We ran r²SCAN + SOC on Ti3FeRh2Al3 in P-62m and found that its orbital moments (spins along [210], Ti) is -0.003 μB and its orbital moments (spins along c, Ti) is -0.001 μB.
We ran r²SCAN + SOC on TiCoPt in Cmcm and found that its orbital moments (spins along b, Co) is 0.048 μB and its orbital moments (spins along a, Pt) is 0.023 μB.
We ran r²SCAN + SOC on ZrTa2Mn3 in P4/mmm and found that its orbital moments (spins along c, Zr) is -0.002 μB, its orbital moments (spins along c, Ta) is -0.007 μB and its orbital moments (spins along a, Ta) is -0.007 μB.
We ran r²SCAN + SOC on MnCoRhAl in F-43m and found that its orbital moments (spins along [110], Rh) is 0.003 μB and its orbital moments (spins along [110], Al) is -0.001 μB.